Simulation summary

Crystal; Symmetry; Method; Remark; Result
Na2Mg3F8; C2/m, No. 12; r2SCAN+rVV10; -; total magnetic moment 0.00 μB/formula unit
GaSeCl; P3m1; r2SCAN+rVV10; -; net moment 0.00 μB per formula unit
Fe7Ni2; P-3m1, No. 164; DFT (r2SCAN); -; magnetic moment per formula unit 21.27 μB
SrCaPb; F-43m, No. 216; hybrid DFT (HSE06); -; net magnetic moment per formula unit 0.00 μB
BiCu2SbS4; Cm, No. 8; r2SCAN+rVV10; -; net moment 0.00 μB/formula unit
shandite Ni3Sn2S2; -; DFT (r2SCAN); -; total spin moment 0.00 μB per formula unit
Cd31NiSe32; P-1; DFT (r2SCAN); -; magnetic moment 0.00 μB/formula unit
Mg15Eu6Cd8C; Fm-3m; PBE+U; another spin order may be lower; magnetic moment 43.5 μB/formula unit
rock salt EuTe; -; RPBE; -; net magnetic moment 7.0 μB/formula unit
Ta2Cr3Co; R-3m, No. 166; SOGGA; doubtful; total magnetic moment 1.0 μB per formula unit
Zn2PtO4; P4_122, No. 91; hybrid DFT (HSE06); -; magnetic moment per formula unit 0.00 μB
Ti5Pd; P4/mmm, No. 123; r2SCAN+rVV10; -; magnetic moment per formula unit 0.00 μB
BaCuSn2; Cmcm, No. 63; DFT (PBEsol); -; magnetic moment 0.00 μB per formula unit
TiRuS3; Pc, No. 7; r2SCAN+rVV10; -; net magnetic moment 0.00 μB per formula unit
SrScCoRuAg; P3m1, No. 156; DFT (r2SCAN); the magnetic order is undecided; magnetic moment 1.24 μB per formula unit
Y2Cu2Ge3; Cmcm, No. 63; DFT (r2SCAN); -; total magnetic moment 0.00 μB per formula unit
Li5VSi2O8; C2; PBE+U; -; magnetic moment 2.00 μB per formula unit
half-Heusler MnIrSn; -; rVV10; in its own antiferromagnetic order; total spin moment 0.00 μB per formula unit
LiBiTe2; I4_1/amd, No. 141; rev-vdW-DF2; -; net magnetic moment 0.00 μB/formula unit
Y6Ru2N3; P4/mmm, No. 123; r2SCAN+rVV10; -; total spin moment 0.00 μB per formula unit
NaLa6O9; R-3m; DFT (r2SCAN); -; total magnetic moment 0.00 μB/formula unit
half-Heusler VNiSb; -; r2SCAN+rVV10; -; magnetic moment 2.00 μB per formula unit
CaBe2O3; Cmc2_1, No. 36; DFT (r2SCAN); -; magnetic moment 0.00 μB per formula unit
C14H12CuN2O8S2; P-1, No. 2; r2SCAN+rVV10; -; magnetic moment 1.00 μB/formula unit
AuTaO4; C2/c; DFT (r2SCAN); -; magnetic moment 0.00 μB per formula unit
CuAlTeS; Cc, No. 9; r2SCAN+rVV10; -; net magnetic moment per formula unit 0.00 μB
Pu2Ir; P-62m; hybrid DFT (HSE06); another spin order may be lower; net magnetic moment 11.14 μB per formula unit
Li3(CN2)(N3); Cm; DFT (r2SCAN); -; magnetic moment 0.00 μB per formula unit
CaCoF6; R-3m, No. 166; DFT (PBEsol); another spin order may be lower; magnetic moment per formula unit 1.00 μB
Eu6Sn2NCl; Fm-3m, No. 225; DFT (r2SCAN); -; net magnetic moment 42.02 μB/formula unit
HfTi2O6; Pbcn; hybrid DFT (HSE06); -; total spin moment 0.00 μB per formula unit
SrZnSbF; P4/nmm; DFT (r2SCAN); -; net moment per formula unit 0.00 μB